Task: estimate the r2SCAN result for RuCo2Zr3 (space group Cmmm, #65).
Answer: plasma frequency 4.51 eV, rms Fermi velocity 5.08 ×10⁵ m/s, resistivity times mean free path 13.0 ×10⁻¹⁶ Ω m², lowest plasma frequency 4.00 eV, highest plasma frequency 4.75 eV and resistivity times mean free path along best axis 11.7 ×10⁻¹⁶ Ω m²

Task: estimate the r2SCAN result for Mg2Ir3Sn (space group P-3m1).
Answer: plasma frequency 5.80 eV, rms Fermi velocity 10.2 ×10⁵ m/s, resistivity times mean free path 15.3 ×10⁻¹⁶ Ω m², lowest plasma frequency 5.45 eV, highest plasma frequency 5.96 eV and resistivity times mean free path along best axis 14.4 ×10⁻¹⁶ Ω m²